DFT results

triclinic C30H24Mo4N6Ni2O14 in P-1 / r2SCAN+rVV10 / minimum H–C interatomic distance 1.08 angstrom / minimum N–C interatomic distance 1.34 angstrom / dNN(C–C) 1.38 angstrom / minimum Mo–O interatomic distance 1.72 angstrom / minimum Ni–O interatomic distance 1.98 angstrom
hexagonal ZrNi2Ga3 in P6/mmm / r²SCAN / minimum Ni–Ga interatomic distance 2.44 angstrom / minimum Zr–Ni interatomic distance 2.91 angstrom
monoclinic Cd2Sb3Br in C2/c / r2SCAN+rVV10 / minimum Cd–Br interatomic distance 2.77 angstrom / minimum Cd–Sb interatomic distance 2.78 angstrom
cubic PdAg7 in Fm-3m / r²SCAN / dNN(Ag–Ag) 2.88 angstrom / minimum Pd–Ag interatomic distance 2.88 angstrom